* Zr6RuOs2 (I4/mcm): r2SCAN magnetic moment per formula unit 0.00 μB
* triclinic KV₁₅F₄₈ (P1̄, no. 2): r2SCAN+U (remark: the magnetic order is undecided) total magnetic moment per formula unit 28.00 μB
* monoclinic SnSiS₃ (C2/m, no. 12): rev-vdW-DF2 magnetic moment per formula unit 0.00 μB
* monoclinic KBa₂CoN₃ (P2₁/m, no. 11): r2SCAN magnetic moment per formula unit 0.00 μB
* rhombohedral Y₇O₇Te₂Cl₂F (R3m, no. 160): r2SCAN+rVV10 magnetic moment per formula unit 0.00 μB
* Ba2Fe2O5 (P4/mmm): r2SCAN-L (remark: not the ground state) total spin moment 8.49 μB/formula unit
* Fe4Rh (I4/m): r2SCAN total magnetic moment per formula unit 12.17 μB
* hexagonal MgPrGa (P6̄2m, no. 189): PBEsol (remark: other calculations of this phase find no net moment) magnetic moment 2.21 μB per formula unit
* γ′-Co₄N: r2SCAN magnetic moment 6.87 μB per formula unit
* cubic LuRu₂In (Fm3̄m, no. 225): r2SCAN magnetic moment 0.38 μB per formula unit
* triclinic GaGeBr₅ (P1̄, no. 2): r2SCAN+D4 net magnetic moment 0.00 μB/formula unit
* orthorhombic Co₂Cu₄AgAl (Pmm2, no. 25): PBEsol (remark: another spin order may be lower) magnetic moment per formula unit 1.59 μB